Calculated properties

TaZnGaSi in No. 119
functional: MACE-MPA-0 (machine-learned potential)
compression modulus: 138 GPa

Na₁₀Co₄O₉ in No. 2
functional: DFT-HSE06
maximum absolute site-projected moment within Co spheres: 2.41 μB
maximum absolute site-projected moment within O spheres: 0.19 μB

LaPtCuGe₂ in No. 119
functional: DFT-r2SCAN
5d-projected local density of states at the Fermi level per eV per lanthanum atom: 0.52
4f-projected local density of states at the Fermi level per eV per lanthanum atom: 0.084
5d-projected local density of states at the Fermi level per eV per platinum atom: 0.27
3d-projected local density of states at the Fermi level per eV per copper atom: 0.13
4s-projected local density of states at the Fermi level per eV per germanium atom: 0.044
4p-projected local density of states at the Fermi level per eV per germanium atom: 0.28

Ca6Zr7Tc(BO3)14 in R-3
functional: DFT-r2SCAN
ΔE_f: -3.04 eV atom⁻¹

YPd₃(111) with a Li(110) overlayer
functional: r²SCAN+rVV10
work of separation per unit area: 2.01 J m⁻²
smallest cross-interface atomic separation: 2.39 Å
interfacial contact potential: -0.906 eV

Ti₆NiP₂ in No. 189
functional: DFT-r2SCAN
spectral position of the reflectivity minimum: 420 nm
reflectivity at the dip: 47 %

Ti₄NbO₈ in No. 8
functional: r²SCAN+U+rVV10
shear modulus G: 73 GPa
Young's modulus: 178 GPa

Ge13SiC2 in Cm, -2% uniaxial strain along [001]
functional: DFT-r2SCAN
longest Si–neighbour distance in the first coordination sphere: 2.411 Å
avg. transverse strain ε_T: 0.380 %

Y10Al3Bi3 in P-62m
functional: DFT-r2SCAN
J_s: 0.016 T
electron spin polarisation at ε_F: -7 %

HfRhSn in No. 190
functional: DFT-r2SCAN
plasma frequency: 1.95 eV
√⟨v_F²⟩: 2.64 ×10⁵ m/s
resistivity–mean free path product (ρλ): 36.6 ×10⁻¹⁶ Ω m²
minimum unscreened plasma frequency: 1.09 eV
ω_p,max: 3.01 eV
ρλ product along the best axis: 17.0 ×10⁻¹⁶ Ω m²

Fe₄Al₃B₂ in No. 123
functional: DFT-r2SCAN
B-site V_zz: 0.53 ×10²¹ V/m²
asymmetry parameter η of the B EFG tensor: 0.04
unsigned quadrupole coupling constant (QCC) of B: 0.521 MHz
highest nuclear quadrupole resonance frequency of boron: 0.261 MHz

Ta₄Ni₂C in No. 227
functional: DFT-r2SCAN
density of states at the Fermi level with spin-orbit coupling: 0.91 per eV per atom
cohesive energy with SOC: 7.16 eV atom⁻¹

Li₅NbO₅ in No. 12, missing lithium atom (V(Li)), site 2a at 0 0 0
functional: r²SCAN with HSE06 band edges
trap level E_t − E_v (0/-): 1.32 eV
trap depth E_c − E_t (0/-): 3.30 eV

Sc3NiRh in P21/m
functional: DFT-r2SCAN
imaginary part of the interband dielectric function at 0.5 eV: 79
imaginary part of the interband dielectric function at 0.75 eV: 48
imaginary part of the interband dielectric function at 1 eV: 33
imaginary part of the interband dielectric function at 1.25 eV: 28
imaginary part of the interband dielectric function at 1.5 eV: 23
imaginary part of the interband dielectric function at 2 eV: 18

Ta₂GaB in No. 194
functional: DFT-r2SCAN
resistivity × MFP, worst axis: 23.8 ×10⁻¹⁶ Ω m²

Mg₃VO₄ in No. 166
functional: DFT-r2SCAN
compression modulus: 172 GPa

Pb₄SnS₄Se in No. 12, neutral missing lead atom (V(Pb)) (next to 6 S), 30-atom cell, from the pure elements
functional: DFT-r2SCAN
defect formation energy: 1.84 eV

MoCrNi₂ in No. 139
functional: DFT-r2SCAN
imaginary part of the interband dielectric function at 0.5 eV: 76
imaginary part of the interband dielectric function at 0.75 eV: 59
imaginary part of the interband dielectric function at 1 eV: 57
imaginary part of the interband dielectric function at 1.25 eV: 48
imaginary part of the interband dielectric function at 1.5 eV: 45
imaginary part of the interband dielectric function at 2 eV: 41

Fr₃V₃O₈ in No. 164
functional: r²SCAN+U
electron effective mass for density of states calculations: 16 m_0
effective density of states at the conduction band edge at 300 K: 1.6e+21 per cm³
ΔE to next CB (same spin): 0.57 eV
hole effective mass m_p*: 5.3 m_0
m_h* (DOS): 8.1 m_0
valence-band effective DOS at 300 K: 5.8e+20 per cm³

Ba₇TeSe₅ in No. 63, (0 1 0) surface, top layer 2 Ba, then 2 Se
functional: r²SCAN+rVV10
work function Φ: 3.57 eV

LaAgPt2In2 in Cccm
functional: DFT-r2SCAN
lowest zone-center optical phonon frequency (negative if imaginary): -59.42 1/cm

Ag₃Ga(PO₄)₂ in No. 12
functional: DFT-r2SCAN
density: 5.86 g/cm3

InAlIrO6 in P-31c
functional: r²SCAN and HSE06
frequency of the strongest IR mode: 534 1/cm
highest infrared intensity among the vibrational modes: 4604 km/mol
summed IR intensity ΣI_IR: 9416 km/mol
frequency of the highest polar LO mode: 746 1/cm

C₃H₅N₉ in No. 2, +2% biaxial strain in the (001) plane, other dimensions held
functional: DFT (LDA)
calculated E_g^dir: 3.455 eV